Compound & Method & Remark & Result \\
\hline
Fm$\bar{3}$m Cu(100)/I$\bar{4}$3d Bi$_{4}$Ge$_{3}$O$_{12}$(110) & r²SCAN+rVV10 with HSE06 band edges & this method failed a lab check: a barrier's change between two metals on one substrate & n-SBH 1.77 eV; p-SBH 2.81 eV \\
a-P$_{0.8}$Sc$_{0.2}$O$_{2.3}$/InP stack & r²SCAN with hybrid band edges & a learned potential made the glass; this method failed its lab check & conduction band discontinuity (P$_{0.8}$Sc$_{0.2}$O$_{2.3}$ relative to InP) 4.974 eV; valence band discontinuity (hole barrier) 2.552 eV \\